Fe₂CoAlC [P4/mmm], at a pressure of 6 GPa by PBEsol → unit-cell edge length a 3.671 angstrom, c lattice constant 3.660 angstrom, density 7.055 g/cm^3, average nearest-neighbor distance 1.985 angstrom, shortest Al–neighbor distance in the first coordination shell 2.592 angstrom, maximum first-shell bond length around aluminum 2.596 angstrom
lanthanum bismuthide (LaBi) [P4/mmm], at a pressure of 1.5 GPa by r2SCAN → unit-cell edge length a 4.259 angstrom, c lattice constant 3.481 angstrom, density 9.150 g/cm^3, average nearest-neighbor distance 3.478 angstrom, shortest Bi–neighbor distance in the first coordination shell 3.478 angstrom, maximum first-shell bond length around bismuth 3.481 angstrom
wolframite-type InVO4 [P2/c], +0.8% biaxial strain in the (001) plane by r2SCAN → unit-cell edge length a 4.783 angstrom, unit cell dimension b 5.681 angstrom, c lattice constant 4.918 angstrom, density 5.714 g/cm^3, average nearest-neighbor distance 1.841 angstrom, shortest O–neighbor distance in the first coordination shell 1.746 angstrom [lab value: unstrained InVO4 (phase not stated): density 4.61 g/cm³ (crystalline phase)]
BaPbHgO2Br2 [Cm] by r2SCAN → unit-cell edge length a 12.02 angstrom, unit cell dimension b 4.152 angstrom, c lattice constant 8.374 angstrom, density 6.919 g/cm^3, average nearest-neighbor distance 2.508 angstrom, conventional-cell β 122.2 °
CoNiAs [F-43m], Mn substituting for Co, 1 in 8 by r2SCAN → unit-cell edge length a 5.371 angstrom, ⟨d⟩ from the doped site to its 4 NNs 2.309 angstrom, volumetric strain based on volume per atom 0.205 %
LiSr₂SiO₄F [P2₁/m] by PBEsol → unit-cell edge length a 6.509 angstrom, unit cell dimension b 5.386 angstrom, c lattice constant 6.910 angstrom
ScNiZn₄ [Pmma], substitutional Ta on the Sc site, 1 out of 4 by r2SCAN → unit-cell edge length a 6.685 angstrom, unit cell dimension b 4.020 angstrom, c lattice constant 6.545 angstrom, mean separation between the doped site and its nearest neighbour (NN) 2.404 angstrom, volumetric strain based on volume per atom -2.280 %
vanadium (V) [Im3̄m] by HSE06 → unit-cell edge length a 2.983 angstrom [lab value: a = 3.024 Å (bcc)]